{"compound": "zinc-blende GaAs", "space_group": "F4̄3m", "system": "Te atom occupying an As lattice site neighboring a Te atom occupying an As lattice site", "method": "r2SCAN meta-GGA", "association energy (> 0 is attractive) for (Te_As–Te_As)[2+] from Te_As[1+] + Te_As[1+] [eV]": -0.28}